Calculated properties

W2Se3Te (P3m1) was studied in r2SCAN+D3(BJ), where its conventional cell volume equals 130.0 Å³ and its number of formula units Z equals 1. Mn3GaC (Pm-3m) was studied in r²SCAN, where its conventional cell volume equals 62.95 Å³ and its number of atoms in the cell equals 5. Within r²SCAN, FeNiGe (P21/m) is found to have a conventional cell volume of 73.56 Å³ and a number of formula units Z of 2. Within GGA-PBEsol, TaNbC2 (P4/mmm) is found to have a conventional cell volume of 43.93 Å³ and a number of formula units Z of 1. Hf6PtC4 (Cmcm) was studied in HSE, where its conventional cell volume equals 642.4 Å³ and its number of formula units Z equals 4. Ti4TaGe5 (P4/mmm) was studied in PET-OMat-S (machine-learned potential), where its conventional cell volume equals 161.6 Å³ and its number of formula units Z equals 1. Within LDA+U, BaHfTa2O8 (P-3m1) is found to have a conventional cell volume (Z = 1) of 207.0 Å³ and a volume per atom of 17.25 Å³. Ca5Au4Ga (P4/mmm) was studied in r²SCAN, where its conventional cell volume equals 237.2 Å³, its number of atoms in the cell equals 10 and its volume per atom equals 23.72 Å³. Within r²SCAN, chalcopyrite silver gallium sulfide is found to have a conventional cell volume (Z = 4) of 343.8 Å³. CuMn3Cl8 (C2/m) was studied in r2SCAN+U+rVV10, where its conventional cell volume (Z = 2) equals 511.2 Å³. Within r²SCAN, ScMg2Si2 (Cmmm) is found to have a conventional cell volume of 374.4 Å³ and a number of atoms in the cell of 20. BaLaAgO4 (I4mm) was studied in GGA-PBEsol (remark: doubtful: it relaxed to a cell whose proportions differ from the given one's by over 8%), where its conventional cell volume equals 211.8 Å³ and its number of formula units Z equals 2. Mn(BF4)F (C2/c) was studied in r2SCAN+U, where its conventional cell volume (Z = 4) equals 392.0 Å³ and its volume per atom equals 14.00 Å³. ZrTiNi4Si4 (Cmmm) was studied in AM05, where its conventional cell volume equals 260.1 Å³ and its number of formula units Z equals 2. Within r2SCAN+rVV10, Sr3BeO4 (Pbcm) is found to have a conventional cell volume (Z = 4) of 463.4 Å³. PbGeSi4N8 (I-4) was studied in BEEF-vdW, where its conventional cell volume (28 atoms) equals 313.7 Å³.